When P4/nmm SmSF(001)/Pm-3m CsPbCl₃(100) is calculated with r2SCAN+rVV10 with HSE06 band edges (remark: 4f levels left out), the hole barrier from SmSF into CsPbCl₃ is -0.499 eV and the electron barrier from CsPbCl₃ into SmSF is -0.0131 eV.